First-principles data

beta-SnWO4 by DFT (r2SCAN) -> self-trapping energy EST for electrons 1.14 eV, electron polaron level below the CBM 2.56 eV
corundum-type Mg4Ta2O9 (P-3c1, No. 165) by DFT (r2SCAN) -> self-trapping energy EST for electrons 0.65 eV, electron polaron level below the CBM 1.94 eV, Ta-site electron polaron level below the conduction band edge 1.94 eV
Li2Ca4O5 (P-3m1) by DFT (r2SCAN) (remark: no self-trapped carrier was found) -> self-trapping energy EST for electrons 0.00 eV
ordered K1.5Na0.5MoO4 (C2/c, No. 15) by DFT (r2SCAN) -> self-trapping energy EST for electrons 1.05 eV, electron polaron level below the CBM 2.34 eV, Mo-site electron polaron level below the conduction band edge 2.34 eV